CuAu-type In$_{0.5}$Ga$_{0.5}$P, temperature: 300 / r²SCAN+rVV10 / r2SCAN BTE lattice thermal conductivity along c at room temperature: 50.85 W/(m K)